First-principles data

hexagonal Sc3Rh2IrSn3 (space group No. 189) by r²SCAN → partial DOS of Sc 3d states at EF per eV and Sc atom 0.60, partial DOS of Rh 4d states at EF per eV and Rh atom 0.52, partial DOS of Ir 5d states at EF per eV and Ir atom 0.54, partial DOS of Sn 5s states at EF per eV and Sn atom 0.017, partial DOS of Sn 5p states at EF per eV and Sn atom 0.53
tetragonal Y4SiSe3 (space group No. 139), neutral Si antisite on the Se site (site 2 of 2), 32 atoms per supercell, pure elements as reference by r²SCAN → defect formation enthalpy ΔHf 1.99 eV
Co5Al (space group Cmmm) by r²SCAN → logarithmic volume derivative of the magnetic moment 0.48, bulk modulus (K) 188 GPa
monoclinic Zr2TaTe6 (space group No. 12) by HSE06+D3(BJ) → N(E) within ~0.4 eV of EF 0.362 states/eV per atom